A neutral vacancy on the zinc sublattice (site 1 of 3) in ordered Mg1.5Zn1.5La [R3m] (supercell size: 32 atoms, reference: pure elements) was studied in HSE06 (remark: doubtful: it includes the strain energy of another functional's geometry), where its formation energy equals 0.71 eV.
Within r2SCAN, BiPO4 [I41/amd] is found to have an energy above hull of 31 meV/atom, a cohesive energy of 4.90 eV/atom, a density of 6.43 g/cm³ and a formation energy with spin-orbit coupling of -1.958 eV/atom. Experimentally, BiPO4 (P21/m) has a density of 6.323 g/cm³. Experimentally, BiPO4 (monoclinic, P21/c) has a formation enthalpy of -1173 kJ/mol.
Na substituting for Nb in NbS [P3m1] (1 in 18) was studied in r2SCAN, where its density of states within about 0.4 eV of the Fermi level equals 0.547 states/eV per atom.
ScAlCO [P63mc] (at 600 K) was studied in r2SCAN, where its lattice thermal conductivity within one 100 nm grain (a) equals 9.1 W/(m K), its lattice thermal conductivity within one 100 nm grain (b) equals 9.1 W/(m K) and its lattice thermal conductivity within one 100 nm grain (c) equals 6.8 W/(m K).
C20H20N4 [P-1] was studied in r2SCAN+rVV10, where its energy above hull equals 202 meV/atom, its cohesive energy equals 4.99 eV/atom and its density equals 1.33 g/cm³.
CsGdO2 [P63/mmc] was studied in r2SCAN, where its quadrupole coupling size (Gd) equals 649 MHz, its highest NQR line (Gd) equals 325 MHz, its field gradient Vzz (O) equals 0.23 ×10²¹ V/m², its field gradient's asymmetry (O) equals 0.05, its quadrupole coupling size (O) equals 0.144 MHz and its highest NQR line (O) equals 0.043 MHz.
Within r2SCAN, V2PtC [R-3m] (remark: metallic, and in good metals electrons carry most of the heat) is found to have a bulk over shear modulus of 2.01, a longitudinal sound speed of 6.25 km/s, a transverse sound speed of 3.41 km/s, a mean sound speed of 3.81 km/s, a Debye temperature of 499 K and a minimum lattice thermal conductivity of 1.4 W/(m K).
ScPd2In4 [P4/mmm] was studied in r2SCAN, where its states at the Fermi level per eV per atom of its element (Sc 3d) equals 0.93, its states at the Fermi level per eV per atom of its element (Pd 4d) equals 0.20, its states at the Fermi level per eV per atom of its element (In 5s) equals 0.055 and its states at the Fermi level per eV per atom of its element (In 5p) equals 0.23.
A vacancy on the barium sublattice in Ba6Sc2Al4O15 [P2/c] (at (x, y, z) = (0.03, 0.25, 0.59), Wyckoff 4g) was studied in r2SCAN with HSE06 band edges (remark: further charges may be stable), where its zero phonon line (electron capture at charge -1) equals 4.08 eV, its relaxation energy (electron capture at charge -1) equals 1.44 eV, its mean phonon energy (electron capture at charge -1) equals 56 meV, its lower bound on the Huang Rhys factor (electron capture at charge -1) equals 25.9, its classical barrier to nonradiative capture (electron capture at charge -1) equals 1.20 eV and its emission peak if radiative (electron capture at charge -1) equals 2.64 eV.
SrY5 [Cm] was studied in r2SCAN, where its magnetic moment equals 0.00 μB/atom.
Within HSE06, Ga vacancy in β-Ga2O3 [C2/m] (remark: v_Ga can rearrange into a lower defect) is found to have a metastable transition level above valence band (0/-1) of 1.39 eV and a metastable transition level below conduction band (0/-1) of 2.80 eV.
Sn2P5O15 [Pc] was studied in r2SCAN, where its electron mass (at 3° from a) equals 10 m_e and its electron mass (at 3° from the normal to the ab plane) equals 48 m_e.